First-principles data

We ran Boltzmann equation in r2SCAN+U on popovite (Cu5O2(AsO4)2) (temperature: 300) (remark: without scattering by spins) and found that its r2SCAN+U direction-averaged lattice thermal conductivity κL at 300 K is 2.45 W/m·K, its r2SCAN+U BTE phonon thermal conductivity κph in the direction of poorest heat conduction at 300 K is 1.59 W/m·K and its ratio of maximum to minimum directional lattice thermal conductivity at 300 K from the Boltzmann transport equation with r2SCAN+U is 2.31.
We ran Boltzmann equation in r2SCAN+U on MgFeGaO4 (space group P4122) (temperature: 300) (remark: without scattering by spins) and found that its r2SCAN+U direction-averaged lattice thermal conductivity κL at 300 K is 28.09 W/m·K, its r2SCAN+U BTE phonon thermal conductivity κph in the direction of poorest heat conduction at 300 K is 27.84 W/m·K and its ratio of maximum to minimum directional lattice thermal conductivity at 300 K from the Boltzmann transport equation with r2SCAN+U is 1.03.
We ran Boltzmann equation in r2SCAN+U on Tl5V3O12 (space group C2/c) (temperature: 300) and found that its r2SCAN+U direction-averaged lattice thermal conductivity κL at 300 K is 0.69 W/m·K, its r2SCAN+U BTE phonon thermal conductivity κph in the direction of poorest heat conduction at 300 K is 0.60 W/m·K, its ratio of maximum to minimum directional lattice thermal conductivity at 300 K from the Boltzmann transport equation with r2SCAN+U is 1.31, its mean phonon Γ/ω at 300 K (r2SCAN+U BTE) is 7.45 % and its relative contribution of phonon coherences to the lattice thermal conductivity at 300 K (BTE, r2SCAN+U) is 61.17 %.